First-principles data

Within r2SCAN meta-GGA, recoil-free γ-ray resonance absorption by tin-119 in Mg5Sn2 (space group Cmcm, #63) is found to have a mean isomer shift against CaSnO3 or SnO2 of 2.02 mm/s.
The 119Sn Mössbauer spectrum of Mg5GaSn4 (space group P4/mmm) was studied in r2SCAN meta-GGA, where its mean isomer shift against CaSnO3 or SnO2 equals 2.45 mm/s.
Recoil-free γ-ray resonance absorption by tin-119 in NiPtAu2Sn6 (space group P21/c, #14) was studied in r2SCAN meta-GGA, where its mean isomer shift against CaSnO3 or SnO2 equals 2.27 mm/s.
Within r2SCAN meta-GGA, recoil-free γ-ray resonance absorption by tin-119 in CaLa4Sn15 (space group P4/mmm, #123) is found to have a mean isomer shift against CaSnO3 or SnO2 of 2.50 mm/s.
Recoil-free γ-ray resonance absorption by tin-119 in MgNi2Sn4 (space group R-3m, #166) was studied in r2SCAN meta-GGA, where its mean isomer shift against CaSnO3 or SnO2 equals 1.91 mm/s.
Within r2SCAN meta-GGA, recoil-free γ-ray resonance absorption by tin-119 in Ru4InSn6 (space group I-42m, #121) is found to have a mean isomer shift against CaSnO3 or SnO2 of 1.95 mm/s.
Within r²SCAN+rVV10, recoil-free γ-ray resonance absorption by tin-119 in LaSn2Sb2 (space group Cmcm, #63) is found to have a mean isomer shift against CaSnO3 or SnO2 of 2.83 mm/s.
Within r²SCAN+rVV10, recoil-free γ-ray resonance absorption by tin-119 in BaSnP2 (space group C2/c, #15) is found to have a mean isomer shift against CaSnO3 or SnO2 of 1.54 mm/s.